| Crystal | Space group | Functional | Phonon mean free path at which the normalized cumulative κ_L reaches 0.5 (BTE with HSE06, T = 300 K) [nm] | Fraction of the scattering of heat-carrying phonons arising from four-phonon (4ph) processes in an HSE06 Boltzmann transport calculation at room temperature [%] |
|---|---|---|---|---|
| Au3SnAs7 (gold tin arsenide) | No. 11 | HSE | 54.6 | 9.5 |